DFT results

| Crystal | Symmetry | Case | Functional | Remark | Result |
|---|---|---|---|---|---|
| theta-Al2O3 | C2/m | Hf on Al's site next to a vacancy of Al | HSE06 | - | binding energy for Hf_Al^• + Va_Al^× → (Hf_Al–Va_Al)^• (> 0 is attractive) 0.38 eV; binding energy for Hf_Al^• + Va_Al′ → (Hf_Al–Va_Al)^× (> 0 is attractive) 0.62 eV; binding energy for Hf_Al^• + Va_Al′′ → (Hf_Al–Va_Al)′ (> 0 is attractive) 1.19 eV |
| Si | - | arsenic–gallium complex (As_Si–Ga_Si) | r²SCAN | - | binding energy for As_Si^• + Ga_Si′ → (As_Si–Ga_Si)^× (> 0 is attractive) 0.71 eV |
| hafnon (HfSiO4) | - | vacancy–hydrogen complex (Va_Hf–H_i) | PBE0 | the host may rearrange around v_Hf–H_i(+1) | binding energy for Va_Hf^× + H_i^• → (Va_Hf–H_i)^• (> 0 is attractive) 1.86 eV |
| monoclinic ZrO2 | - | niobium–silicon complex (Nb_Zr–Si_Zr) | HSE06 | some electrons of Si_Zr(-2) may be the host's own | binding energy for Nb_Zr′ + Si_Zr′′ → (Nb_Zr–Si_Zr)′′′ (> 0 is attractive) -0.17 eV |
| 4H-SiC | P63mc | P on Si's site next to interstitial O | r²SCAN | - | binding energy for P_Si^• + O_i^× → (P_Si–O_i)^• (> 0 is attractive) 0.26 eV; binding energy for P_Si^• + O_i′′ → (P_Si–O_i)′ (> 0 is attractive) 0.67 eV |
| monoclinic HfO2 | P2_1/c | lanthanum–strontium complex (La_Hf–Sr_Hf) | HSE06 | - | binding energy for La_Hf′ + Sr_Hf′′ → (La_Hf–Sr_Hf)′′′ (> 0 is attractive) -0.25 eV |
| HfZrO4 | Pc | tantalum–yttrium complex (Ta_Hf–Y_Zr), modeled as an ordered alloy | HSE06 | some electrons of Ta_Hf–Y_Zr(-5) may be the host's own; Ta_Hf–Y_Zr(-5) may not be converged; some electrons of Ta_Hf(-4) may be the host's own | binding energy for Fermi energy at the conduction band edge (> 0 is attractive) -0.37 eV |
| α-quartz SiO2 | - | carbon–carbon complex (C_O–C_O) | HSE06 | the host may rearrange around C_O–C_O(+2) | binding energy for C_O^× + C_O^•• → (C_O–C_O)^•• (> 0 is attractive) 4.92 eV |
| beta-Si3N4 | P6_3/m | germanium–magnesium complex (Ge_Si–Mg_Si) | HSE06 | Ge_Si–Mg_Si(-2) is lower with its parts further apart | binding energy for Fermi energy at mid-gap (> 0 is attractive) -0.10 eV |
| alpha-SnO | P4/nmm | sodium–sodium complex (Na_Sn–Na_Sn) | r²SCAN | - | binding energy for Na_Sn′ + Na_Sn′ → (Na_Sn–Na_Sn)′′ (> 0 is attractive) -0.17 eV |
| GaAs | - | selenium–hydrogen complex (Se_As–H_i) | HSE06 | - | binding energy for Se_As^• + H_i^• → (Se_As–H_i)^•• (> 0 is attractive) -0.38 eV; binding energy for Se_As^• + H_i′ → (Se_As–H_i)^× (> 0 is attractive) 0.79 eV |
| diamond-cubic Ge | Fd-3m | Al on Ge's site next to Sn on Ge's site | r²SCAN | - | binding energy for Al_Ge′ + Sn_Ge^× → (Al_Ge–Sn_Ge)′ (> 0 is attractive) -0.15 eV |
| zinc-blende ZnS | - | aluminum–hydrogen complex (Al_Zn–H_i) | HSE06 | - | binding energy for Al_Zn^• + H_i^• → (Al_Zn–H_i)^•• (> 0 is attractive) -0.55 eV; binding energy for Al_Zn^• + H_i′ → (Al_Zn–H_i)^× (> 0 is attractive) 1.12 eV |
| GaP | - | cadmium–sulfur complex (Cd_Ga–S_P) | HSE06 | - | binding energy for Cd_Ga′ + S_P^• → (Cd_Ga–S_P)^× (> 0 is attractive) 0.72 eV |
| A-La2O3 | - | fluorine–vacancy complex (F_O–Va_O) | HSE06 | - | binding energy for Fermi level at the host's own trapped hole's level (> 0 is attractive) -0.42 eV; binding energy for Fermi energy at mid-gap (> 0 is attractive) -0.42 eV |
| ZnO | - | nitrogen–hydrogen complex (N_O–H_i) | HSE06 | N_O–H_i(+4) may not be converged; the host may rearrange around N_O(+3) | binding energy for Fermi energy at the valence band edge (> 0 is attractive) -1.03 eV |
| wurtzite GaN | P63mc | Be on Ga's site next to S on N's site | HSE06 | - | binding energy for Be_Ga′ + S_N^• → (Be_Ga–S_N)^× (> 0 is attractive) 1.21 eV |
| β-Ga2O3 | C2/m | nitrogen–gallium complex (N_O–Ga_i) | PBE0 | N_O–Ga_i(+4) may not be converged | binding energy for N_O^• + Ga_i^••• → (N_O–Ga_i)^•••• (> 0 is attractive) -0.59 eV |
| zinc-blende ZnSe | F-43m | Li on Zn's site next to a vacancy of Zn | HSE06 | Li_Zn–v_Zn can rearrange into a lower defect | binding energy for Li_Zn′ + Va_Zn^× → (Li_Zn–Va_Zn)′ (> 0 is attractive) 0.38 eV; binding energy for Li_Zn′ + Va_Zn′ → (Li_Zn–Va_Zn)′′ (> 0 is attractive) -0.17 eV; binding energy for Li_Zn′ + Va_Zn′′ → (Li_Zn–Va_Zn)′′′ (> 0 is attractive) -0.85 eV |
| h-BN | P63/mmc | N on B's site next to a vacancy of B | HSE06 | N_B–v_B(+3) can rearrange into a lower defect; a lower state of N_B–v_B(+3) may be missing; N_B–v_B(+3) may not be converged; N_B(+2) may not be converged; v_B can rearrange into a lower defect | binding energy for Fermi energy at the valence band edge (> 0 is attractive) 3.98 eV |
| CdTe | - | arsenic–vacancy complex (As_Te–Va_Cd) | HSE06 | As_Te–v_Cd can rearrange into a lower defect | binding energy for As_Te′ + Va_Cd′ → (As_Te–Va_Cd)′′ (> 0 is attractive) 0.15 eV |
| InP | - | oxygen–sulfur complex (O_P–S_P) | HSE06 | the host may rearrange around O_P–S_P(0) | binding energy for O_P^× + S_P^• + e⁻ → (O_P–S_P)^× (> 0 is attractive) 0.52 eV |
| InGaZnO4 | P2/m | Li on Zn's site next to Li on Zn's site, an ordered alloy | HSE06 | the host may rearrange around Li_Zn–Li_Zn(+1); a lower state of Li_Zn–Li_Zn(+1) may be missing | binding energy for Li_Zn^× + Li_Zn^• → (Li_Zn–Li_Zn)^• (> 0 is attractive) 0.52 eV |